Simulation summary

Within DFT-r2SCAN, Nd2CoO4 (I4/mmm) is found to have a volume of the unit cell (Z = 2) of 186.7 Å³. B2 W₀.₅Mo₀.₅ was studied in DFT-r2SCAN, where its unit cell volume equals 31.63 Å³ and its number of atoms in the cell equals 2. Within DFT-r2SCAN, BaIrAgIn₂ (I4mm, #107) is found to have a cell volume (10 atoms) of 253.7 Å³. WCrNi (Imma) was studied in optPBE-vdW, where its unit cell volume equals 152.9 Å³ and its number of atoms in the cell equals 12. Hg₂MoSe₂ (R3m, #160) was studied in HSEsol, where its cell volume (hexagonal axes) equals 335.4 Å³ and its number of formula units Z equals 3. MoV₄ (I4/m, #87) was studied in MACE-MPA-0 (machine-learned potential), where its volume of the conventional unit cell equals 138.8 Å³, its number of formula units Z equals 2 and its volume per atom equals 13.88 Å³. B1 cadmium oxide was studied in TPSS, where its volume of the conventional unit cell equals 106.7 Å³, its number of formula units Z equals 4 and its volume per atom equals 13.34 Å³. K2O2 (Cmce) was studied in HSE06+D3, where its unit-cell volume equals 288.5 Å³ and its number of atoms in the cell equals 16. Within rev-vdW-DF2, SnGeSSe (Pmn2₁, #31) is found to have a unit cell volume of 191.8 Å³ and a number of formula units Z of 2. Cs₂ScAlTe₄ (C2, #5) was studied in DFT-HSE06, where its cell volume (16 atoms) equals 712.0 Å³. Y₆SbAs₃Se₂ (C2, #5) was studied in PET-OMAD-S (machine-learned potential), where its unit-cell volume (24 atoms) equals 583.2 Å³. B₂SbP (P4̄m2, #115) was studied in DFT-PBEsol, where its unit cell volume equals 57.95 Å³, its number of atoms in the cell equals 4 and its volume per atom equals 14.49 Å³. SmNbO4 (C2/c) was studied in DFT-PBEsol, where its volume of the unit cell equals 301.8 Å³, its number of atoms in the cell equals 24 and its volume per atom equals 12.57 Å³. platinum disulfide (P3̄m1, #164) was studied in PBE+D3(BJ), where its unit-cell volume (Z = 1) equals 51.84 Å³. OsTcO₄ (P2₁, #4) was studied in DFT-r2SCAN, where its unit cell volume equals 127.8 Å³, its number of formula units Z equals 2 and its volume per atom equals 10.65 Å³. Within DFT-r2SCAN, La₃Au (P4/mmm, #123) is found to have a volume of the unit cell (4 atoms) of 127.2 Å³ and a volume per atom of 31.81 Å³. Ba4Pd2Ag (Cm) was studied in DFT-r2SCAN, where its volume of the conventional unit cell equals 1046 Å³, its number of formula units Z equals 4 and its volume per atom equals 37.36 Å³. Within DFT-PBE, ZrWSi (P4/nmm) is found to have a conventional cell volume (Z = 2) of 104.0 Å³. Within DFT-r2SCAN, langbeinite-type Cs₂Mg₂Mo₃O₁₂ is found to have a cell volume V of 1287 Å³ and a number of formula units Z of 4. Ni₂ZnP (Pnma, #62) was studied in DFT-r2SCAN, where its unit cell volume (16 atoms) equals 190.9 Å³. Within DFT-r2SCAN, CsAgF₅ (Immm, #71) is found to have a conventional cell volume of 250.0 Å³ and a number of formula units Z of 2. Within DFT-PBEsol, Bi₃CuSiSe₇ (P6₃, #173) is found to have a unit cell volume of 588.4 Å³ and a number of atoms in the cell of 24. Within DFT-r2SCAN, Pb3Sn2Se2Te3 (C2/m) is found to have a cell volume V of 632.9 Å³, a number of atoms in the cell of 20 and a volume per atom of 31.64 Å³. Within DFT-PBEsol, IrSi₂ (Cmce, #64) is found to have a unit cell volume (24 atoms) of 351.0 Å³. RbScOF₂ (P4/mmm, #123) was studied in DFT-r2SCAN, where its unit-cell volume equals 73.30 Å³ and its number of atoms in the cell equals 5. Within DFT (LDA), Sb₃S₂ (I4/mmm, #139) is found to have a volume of the unit cell of 228.9 Å³ and a number of formula units Z of 2. anti-CdI2-type tantalum hemicarbide was studied in DFT-PBEsol, where its unit cell volume (3 atoms) equals 40.92 Å³. Within DFT-PBE, Mg₄As₂O₉ (P3̄c1, #165) is found to have a volume of the unit cell (Z = 2) of 305.0 Å³ and a volume per atom of 10.17 Å³. B1 scandium monoselenide was studied in DFT (LDA), where its unit cell volume equals 152.2 Å³, its number of formula units Z equals 4 and its volume per atom equals 19.03 Å³. Within DFT-PBE, silicon-II is found to have a unit-cell volume (4 atoms) of 60.87 Å³. Within r²SCAN+rVV10, niobium diselenide (R3̄m, #166) is found to have a volume of the unit cell (hexagonal axes) of 203.6 Å³ and a number of atoms in the cell of 9. Within DFT-r2SCAN, Ac₂GaAlO₆ (Fm3̄m, #225) is found to have a unit cell volume of 475.2 Å³ and a number of formula units Z of 4.